DFT results

formula; symmetry; case; theory; result
HfTiCSb; P-6m2; on the lattice of HfZrCSb; PBEsol+DMFT; "largest local d moment surviving at long times in the paramagnet 0.152 μ_B; max. instantaneous d moment 1.584 μ_B; quasiparticle mass enhancement 1.097"
Pd4Ni; Immm, no. 71; -; PBEsol+DMFT; "largest local d moment surviving at long times in the paramagnet 0.776 μ_B; max. instantaneous d moment 1.059 μ_B"
CoCu2Ni; C2/m; -; PBEsol+DMFT; "largest local d moment surviving at long times in the paramagnet 0.991 μ_B; max. instantaneous d moment 1.645 μ_B; quasiparticle mass enhancement 2.551"
theta-MnN; -; -; PBEsol+DMFT; "largest local d moment surviving at long times in the paramagnet 3.717 μ_B; max. instantaneous d moment 3.893 μ_B"
CoCu3Al4; P4/mmm, no. 123; -; PBEsol+DMFT; "largest local d moment surviving at long times in the paramagnet 0.267 μ_B; max. instantaneous d moment 1.312 μ_B"
BaNi3Si; P4/nmm, no. 129; -; PBEsol+DMFT; "largest local d moment surviving at long times in the paramagnet 0.135 μ_B; max. instantaneous d moment 0.948 μ_B; quasiparticle mass enhancement 1.513"
Mo2IrPt5; Amm2, no. 38; -2% (001) biaxial strain; PBEsol+DMFT; "largest local d moment surviving at long times in the paramagnet 0.211 μ_B; max. instantaneous d moment 1.784 μ_B; quasiparticle mass enhancement 1.070"
Cu3Au-type Ni3Sn; -; -; PBEsol+DMFT; "largest local d moment surviving at long times in the paramagnet 0.090 μ_B; max. instantaneous d moment 0.986 μ_B; quasiparticle mass enhancement 1.610"